First-principles data

According to r²SCAN, Ga in place of Si at the interface of CoSi2(001) on Si(001), with half a plane of Co (1.69×10¹⁴ per cm²) (remark: an idealized interface; this method failed its lab check) has an electron Schottky barrier height of 0.64 eV and a p-type SBH of 0.14 eV.

According to r²SCAN, Ag₂AuPS₄ (space group No. 42) (remark: has imaginary modes; without LO-TO splitting) has a top zone-centre optical mode of 563 cm^-1.